Calculated properties

Crystal  Symmetry  Theory  Remark  Total magnetic moment [μB per formula unit]
Pd2I2BrCl  No. 1  r2SCAN+rVV10  -  0.00
Ba4In6O13  No. 45  r2SCAN+rVV10  -  0.00
Bi20Se3  No. 164  r2SCAN+D4  -  0.00
Sc7Pb3  No. 139  r²SCAN  -  0.00
CaCN2  No. 140  r²SCAN  -  0.00
CoSb2O3Br2  No. 2  LDA+U  not the ground state  3.00
Zn2Be8PoTe9  No. 1  r2SCAN+rVV10  -  0.00
K2TlFeO4  No. 82  rSCAN  not the ground state  5.00